First-principles data

DFT (r2SCAN) run on Ti2Te3 in No. 12 finished: saturation magnetization = 0.18 T, spin polarization at the Fermi level = 84 %
r2SCAN with HSE06 band edges run on Sr3P14 in No. 14, Si_P, 4e Wyckoff site, (x, y, z) = (0.38, 0.71, 0.73) (remark: further charges may be stable) finished: (+/-) level relative to the valence band maximum = 0.81 eV, (+/-) level's depth below the conduction band minimum = 1.73 eV
r2SCAN with HSE06 band edges run on CdGaPS in R3m, Eu on Cd's site, in the growth that favours it most finished: ΔHf (EF = E_VBM + Eg/2) = 1.77 eV
DFT (r2SCAN) run on Rb4AgBr5 in No. 79 finished: r2SCAN-calculated gap in the absence of spin-orbit effects = 3.41 eV
DFT (r2SCAN) run on Cu3Zn2 in R-3m finished: distance between nearest copper atoms = 2.52 angstrom, minimum Cu–Zn interatomic distance = 2.58 angstrom
DFT (r2SCAN) run on TiMn2Pd8 in C2/m finished: V/N = 14.9 Å³/atom
DFT (LDA) run on Ti2Ge in No. 69 finished: electronic DOS in a window of about ±0.4 eV centered on the Fermi energy = 0.902 states/eV per atom
DFT (r2SCAN) run on LaNi6As4 in No. 187 finished: imaginary part of the dielectric constant due to interband transitions at 3 eV = 14, imaginary part of the dielectric constant due to interband transitions at 5 eV = 9.8
DFT (r2SCAN) run on Ba2ZnTeO6 in No. 225 finished: ΔHf = -2.21 eV/atom
PET-OMat-S (machine-learned potential) run on Ti5WGa2 in No. 139 finished: ΔHf = -0.29 eV/atom
hybrid DFT (HSE06) run on ilmenite-type ZnTiO3 in R-3, Nb on Ti's site finished: free-to-bound emission linewidth at 300 K (hole capture in charge state 0) = 0.70 eV
hybrid DFT (HSE06) run on BaRu2O6 in P-31m, (11-20) surface, ending in 2 O over O, from the bulk band edges finished: surface EA = 4.06 eV
r2SCAN+rVV10 run on GexIn1−xTe (x = 0.5) in No. 225, random substitutional alloy finished: mean nearest-neighbour Ge–Te distance = 3.01 angstrom, mean nearest-neighbour In–Te distance = 3.08 angstrom
DFT (r2SCAN) run on YTaRu4Sn2 in No. 141, temperature: 300 (remark: without scattering by electrons) finished: highest principal lattice thermal conductivity (LTC) at 300 K from an r2SCAN phonon BTE calculation = 9.38 W m⁻¹ K⁻¹, directionally averaged lattice thermal conductivity κl at 300 K for a monoisotopic composition (Peierls–Boltzmann equation, r2SCAN) = 9.94 W m⁻¹ K⁻¹, r2SCAN phonon thermal conductivity in the a direction at 300 K from Boltzmann transport theory = 9.38 W m⁻¹ K⁻¹, phonon thermal conductivity along b at 300 K from r²SCAN Boltzmann transport calculations = 9.38 W m⁻¹ K⁻¹, r2SCAN BTE lattice thermal conductivity along c at 300 K = 8.71 W m⁻¹ K⁻¹
hybrid DFT (HSE06) run on PaPuGe2O8 in No. 119 finished: calculated minimum direct energy gap = 1.91 eV
DFT (r2SCAN) run on Y2Pt5Ga4 in No. 69 finished: yttrium 4d density of states at the Fermi energy per eV per yttrium atom = 0.64, platinum 5d density of states at the Fermi energy per eV per platinum atom = 0.21, gallium 4s density of states at the Fermi energy per eV per gallium atom = 0.037, gallium 4p density of states at the Fermi energy per eV per gallium atom = 0.33
r2SCAN+rVV10 run on amorphous TiO2-Nb2O5 (molar ratio 81:19) (remark: a learned potential made the glass) finished: 300 K min. thermal conductivity (Cahill-Pohl) = 1.1 W m⁻¹ K⁻¹, high-T Cahill-Watson-Pohl minimum thermal conductivity = 1.3 W m⁻¹ K⁻¹, compressional wave velocity = 5.82 km s⁻¹, vT = 3.13 km s⁻¹
PET-MAD-S 1.6 (machine-learned potential) run on Sr2CdP2 in No. 36 finished: bulk elastic modulus = 46 GPa
DFT (r2SCAN) run on ordered In0.5Ga0.5P in No. 160 finished: lowest optical phonon frequency at Γ (imaginary shown as negative) = 48.39 cm-1
DFT (r2SCAN) run on Sc2CS in R-3m finished: average Bader charge of Sc = 1.78 e, average Bader charge of C = -2.15 e, average Bader charge of S = -1.40 e
r2SCAN+rVV10 run on TiAl(101) (P4/mmm) on a K2O(111) (Fm-3m) substrate (remark: this method failed a lab check: work of separation) finished: work of separation per unit area = 0.42 J/m2
r2SCAN+rVV10 run on ML ZrS2/Cu(100) interface finished: work per unit area to rigidly separate the interface = 1.215 J/m2, vertical separation dz at the interface = 2.125 angstrom, work function Φ of the contact = 4.680 eV, vacuum level (VL) shift due to the added sheet = 0.572 eV
DFT (r2SCAN) run on RbAuF6 in No. 148 finished: strongest infrared line wavenumber = 623 cm-1, IR intensity of the most intense mode = 487 km/mol, total infrared intensity = 884 km/mol, wavenumber of the highest-lying longitudinal polar phonon = 658 cm-1
r2SCAN+rVV10 run on AlGa3N4(010) (Cm) [wurtzite (11-20)] on a Ca2Ta2O7(100) (Fd-3m) substrate finished: minimum interfacial distance = 1.82 angstrom, interfacial dipole = -0.666 eV
r2SCAN with HSE06 band edges run on Cs3LiTi7O16 in No. 1, V_Ti, 1a position with (x, y, z) = (0.2, 0.1, 0.62) finished: (4+/3+) level relative to the valence band maximum = 0.04 eV, (4+/3+) level's depth below the conduction band minimum = 4.52 eV, (+/0) level relative to the valence band maximum = 1.35 eV, (+/0) level's depth below the conduction band minimum = 3.21 eV, (0/-) level relative to the valence band maximum = 1.41 eV, (0/-) level's depth below the conduction band minimum = 3.15 eV
DFT (r2SCAN) run on HfTiNi2Cu2Ga2 in P-4m2 finished: imaginary part of the dielectric constant due to interband transitions at 0.5 eV = 10, imaginary part of the dielectric constant due to interband transitions at 0.75 eV = 32, imaginary part of the dielectric constant due to interband transitions at 1 eV = 42, imaginary part of the dielectric constant due to interband transitions at 1.25 eV = 32, imaginary part of the dielectric constant due to interband transitions at 1.5 eV = 23, imaginary part of the dielectric constant due to interband transitions at 2 eV = 14
r2SCAN + spin-orbit coupling run on Sr3Ni2Rh7 in No. 166 finished: m_orb(Ni) for M ∥ c = 0.051 Bohr magnetons
EAM (force field) run on Pd3AgCu2 in No. 164 finished: G_Hill = 41.41 GPa, Young's modulus E in the Hill approximation = 114.0 GPa, elastic stiffness coefficient c11 = 230.8 GPa, elastic stiffness coefficient c12 = 130.9 GPa, elastic stiffness coefficient c13 = 109.1 GPa, elastic stiffness coefficient c33 = 234.7 GPa
r2SCAN+rVV10 run on Cs2MgSnSe4 in I-42m finished: shear elastic modulus = 13 GPa, elastic modulus (E) = 33 GPa
DFT (r2SCAN) run on Mo2Ru3Ga in No. 123 finished: average Bader charge of Mo = 0.68 e, average Bader charge of Ru = -0.61 e, average Bader charge of Ga = 0.47 e
hybrid DFT (HSE06) run on CdInSbTe in No. 160, Pr_Cd (remark: 4f levels left out) finished: (+/0) level relative to the valence band maximum = 0.81 eV, (+/0) level's depth below the conduction band minimum = 0.00 eV
r2SCAN and r2SCAN+rVV10 run on BaCu2SnSe4 in No. 40 (remark: signs depend on the cell's orientation) finished: r33 (ionic) = -0.12 pm/V, r51 (ionic) = 0.80 pm/V, r23 (ionic) = 0.82 pm/V, r42 (ionic) = 0.80 pm/V, r13 (ionic) = -0.34 pm/V